Calculated properties

When Mo$_{5}$Nb (C2/m) is calculated with r²SCAN, the bulk modulus B is 256 GPa.

We ran BEEF-vdW on SrGeBr$_{6}$ (Fm$\bar{3}$m) and found that its bulk modulus B is 17 GPa.

When V$_{3}$N (C222$_{1}$) is calculated with r²SCAN, the bulk modulus B is 242 GPa.

When Mg$_{2}$K$_{3}$H$_{7}$ (I4/mmm) is calculated with r²SCAN, the bulk modulus B is 28 GPa.

We ran r²SCAN on Hf3FeAl12 (P4/mmm) and found that its bulk modulus B is 112 GPa.

We ran r²SCAN on rhombohedral Fe$_{17}$Gd$_{2}$ and found that its bulk modulus B is 135 GPa.

When Sn$_{6}$Rh$_{7}$Y$_{4}$ (Im$\bar{3}$m) is calculated with r²SCAN, the bulk modulus B is 127 GPa.

When PtPu (R$\bar{3}$m) is calculated with GGA-PBEsol (remark: not the ground state), the bulk modulus B is 122 GPa.

We ran r²SCAN on Al$_{3}$Ru$_{4}$Ti (I4/mmm) and found that its bulk modulus B is 224 GPa.

When AlIn$_{2}$Pt$_{2}$PdZr$_{3}$ (Amm2) is calculated with r²SCAN, the bulk modulus B is 146 GPa.

When RuBaP (P4/nmm) is calculated with MACE-MPA-0 (machine-learned potential), the bulk modulus B is 35 GPa.

We ran r²SCAN on MnNb12O11 (I4/mmm) and found that its bulk modulus B is 237 GPa.

We ran r²SCAN on ZnCu$_{6}$Ge (Pmm2) and found that its bulk modulus B is 147 GPa.

We ran r²SCAN on Al$_{2}$Ni$_{3}$Ta (P4/mmm) and found that its bulk modulus B is 194 GPa.

We ran r2SCAN+rVV10 on Ba2SnBi2 (Immm) and found that its bulk modulus B is 36 GPa.

When Ba$_{5}$Sb$_{2}$O$_{2}$ (P4/mmm) is calculated with r2SCAN+rVV10, the bulk modulus B is 42 GPa.

When SnAgSr (P$\bar{6}$m2) is calculated with r²SCAN, the bulk modulus B is 44 GPa.

When Al$_{3}$Cu$_{2}$NiZr$_{2}$Hf (Amm2) is calculated with r²SCAN, the bulk modulus B is 140 GPa.

When InMgCuTe$_{3}$ (Cm) is calculated with r²SCAN, the bulk modulus B is 44 GPa.

When V$_{2}$CGa (R$\bar{3}$m) is calculated with GGA-PBEsol, the bulk modulus B is 183 GPa.

We ran r²SCAN on Ta$_{2}$Ag$_{2}$MgBaO$_{8}$ (P$\bar{3}$) and found that its bulk modulus B is 90 GPa.

When Ga$_{3}$ScLa$_{4}$O$_{12}$ (P$\bar{1}$) is calculated with PET-OMat-S (machine-learned potential), the bulk modulus B is 155 GPa.

When Ga$_{3}$Ir$_{2}$Ni (P4/mmm) is calculated with r²SCAN, the bulk modulus B is 218 GPa.

We ran PET-MAD-S 1.6+D3(BJ) (machine-learned potential) on Ba$_{2}$HFCl$_{2}$ (P$\bar{4}$m2) and found that its bulk modulus B is 42 GPa.

When Tl$_{2}$MgP$_{2}$ (P6$_{3}$/mmc) is calculated with r²SCAN, the bulk modulus B is 51 GPa.

We ran r²SCAN on YMgZn2 (Fm-3m) and found that its bulk modulus B is 66 GPa.

When Zr$_{2}$N$_{2}$Se (P6$_{3}$/mmc) is calculated with r²SCAN, the bulk modulus B is 160 GPa.

We ran r2SCAN+rVV10 on TaS (R$\bar{3}$m) and found that its bulk modulus B is 64 GPa.

When MoCa$_{2}$O$_{5}$ (C2) is calculated with r²SCAN, the bulk modulus B is 80 GPa.

When LaNiCuAl5 (Imm2) is calculated with r²SCAN, the bulk modulus B is 100 GPa.

We ran r²SCAN on Co$_{2}$Ni$_{7}$O$_{9}$ (Fm$\bar{3}$m) and found that its bulk modulus B is 213 GPa.

When Be$_{4}$MoHf (F$\bar{4}$3m) is calculated with r²SCAN, the bulk modulus B is 156 GPa.